formula & symmetry & system & functional & r²SCAN-based G₀W₀ offset of the lowest unoccupied d level above the conduction band edge [eV] \\
\hline
LiBi2OsO6 & R3 & start: r²SCAN & spin-polarised G0W0 from r2SCAN & 0.00 \\